Na3Cu2SbO6 (C2/m) by r²SCAN+U => energy above hull 0.0 meV/atom, density 5.11 g/cm³, formation energy with spin-orbit coupling -1.542 eV/atom
NiMn3O8 (R-3m) by r²SCAN+U => energy above hull 122 meV/atom, density 4.54 g/cm³
LiNpClF4 (C2/m) by r2SCAN meta-GGA => energy above hull 17 meV/atom, cohesive energy 4.98 eV/atom, density 4.94 g/cm³, formation energy with spin-orbit coupling -3.440 eV/atom
PuLi2NaCl8 (P-1) by r²SCAN+rVV10 => energy above hull 93 meV/atom, cohesive energy 3.44 eV/atom, density 3.10 g/cm³, formation energy with spin-orbit coupling -1.911 eV/atom
Li2KAsO4 (I-42m) by r2SCAN meta-GGA => energy above hull 40 meV/atom, cohesive energy 4.26 eV/atom, density 3.22 g/cm³
Na3LiCe2O6 (C2/m) by r2SCAN meta-GGA => energy above hull 40 meV/atom, cohesive energy 5.16 eV/atom, density 4.55 g/cm³
Cu2V2O7 (copper pyrovanadate) (C2/m) by r²SCAN+U => energy above hull 16 meV/atom, density 3.93 g/cm³ [experiment: Cu2V2O7 (β (ziesite), C2/c): density = 3.86 g/cm³ (measured specific gravity, synthetic)]
Ag2Sr2F7 (C2/m) by r2SCAN meta-GGA => energy above hull 161 meV/atom, cohesive energy 4.14 eV/atom, density 3.83 g/cm³
KTaF6 (potassium hexafluorotantalate) (P42/mcm) by r2SCAN meta-GGA => energy above hull 0.0 meV/atom, cohesive energy 5.27 eV/atom, density 4.14 g/cm³, formation energy with spin-orbit coupling -3.511 eV/atom
Cs3B12H12At (R-3m) by r2SCAN meta-GGA => energy above hull 4 meV/atom, density 3.05 g/cm³, formation energy with spin-orbit coupling -0.499 eV/atom
CsP2IO8 (C2/m) by r2SCAN meta-GGA => energy above hull 29 meV/atom, cohesive energy 4.30 eV/atom, density 3.76 g/cm³, formation energy with spin-orbit coupling -1.676 eV/atom
MnMg2CaS4 (I4/mmm) by r2SCAN meta-GGA => energy above hull 61 meV/atom, cohesive energy 4.24 eV/atom, density 2.97 g/cm³
AlCa2GeAs (P21/m) by r2SCAN meta-GGA => energy above hull 32 meV/atom, cohesive energy 3.80 eV/atom, density 3.44 g/cm³
NpIn2I4Br2 (C2/m) by r²SCAN+rVV10 => energy above hull 126 meV/atom, cohesive energy 3.08 eV/atom, density 5.27 g/cm³, formation energy with spin-orbit coupling -0.875 eV/atom
Mn3Sb2O4I4 (Cmce) by r²SCAN+U+rVV10 => energy above hull 0.0 meV/atom, density 4.91 g/cm³, formation energy with spin-orbit coupling -1.290 eV/atom
RhNiF6 (P312) by r²SCAN+U => energy above hull 15 meV/atom, density 4.99 g/cm³
C13H14FNO7S (P21) by r²SCAN+rVV10 => energy above hull 184 meV/atom, cohesive energy 4.89 eV/atom, density 1.71 g/cm³
Cs3LiCr2Cl9 (C2/m) by r²SCAN+U+rVV10 => energy above hull 38 meV/atom, density 3.65 g/cm³
HoBr3 (holmium bromide) (C2/m) by r²SCAN+rVV10 (remark: 4f levels left out) => energy above hull 0.0 meV/atom, density 4.97 g/cm³ [experiment: HoBr3 (FeCl3 type, R-3): density = 4.86 g/cm³]
Na4Au2SbAs (Amm2) by r2SCAN meta-GGA => energy above hull 5 meV/atom, cohesive energy 2.64 eV/atom, density 5.89 g/cm³, formation energy with spin-orbit coupling -0.563 eV/atom
Cu2BiKF8 (I422) by r2SCAN meta-GGA => energy above hull 15 meV/atom, cohesive energy 3.81 eV/atom, density 5.15 g/cm³, formation energy with spin-orbit coupling -2.260 eV/atom
C22H12Br2N2O2 (Pc) by r²SCAN+rVV10 => energy above hull 396 meV/atom, cohesive energy 5.34 eV/atom, density 1.88 g/cm³
C7H6O4N3S2Cl (P1) by r²SCAN+rVV10 => energy above hull 282 meV/atom, cohesive energy 4.73 eV/atom, density 1.93 g/cm³
C13H13NO (P-1) by r²SCAN+rVV10 => energy above hull 158 meV/atom, cohesive energy 5.04 eV/atom, density 1.36 g/cm³
NpSc2K2Se6 (C2/m) by r²SCAN+rVV10 => energy above hull 8 meV/atom, cohesive energy 4.67 eV/atom, density 4.60 g/cm³, formation energy with spin-orbit coupling -1.812 eV/atom
CrScK2Se4 (P2/m) by r²SCAN+rVV10 => energy above hull 24 meV/atom, cohesive energy 4.06 eV/atom, density 4.17 g/cm³
ZnMg14CuO16 (Pmmm) by r²SCAN+U => energy above hull 16 meV/atom, density 4.03 g/cm³
SmOI (samarium oxyiodide) (P4/nmm) by r²SCAN+rVV10 (remark: 4f levels left out) => energy above hull 0.0 meV/atom, density 6.60 g/cm³, formation energy with spin-orbit coupling -3.014 eV/atom
C5H6BrClN4 (C2/c) by r²SCAN+rVV10 => energy above hull 236 meV/atom, cohesive energy 4.51 eV/atom, density 2.14 g/cm³
CuAgSr2Se2F2 (P-4m2) by r2SCAN meta-GGA => energy above hull 29 meV/atom, cohesive energy 4.38 eV/atom, density 5.86 g/cm³
NpNa3Sb3Se8 (R-3m) by r²SCAN+rVV10 => energy above hull 36 meV/atom, cohesive energy 3.45 eV/atom, density 5.33 g/cm³
C14H9F3N4O (P-1) by r²SCAN+rVV10 => energy above hull 329 meV/atom, cohesive energy 5.19 eV/atom, density 1.68 g/cm³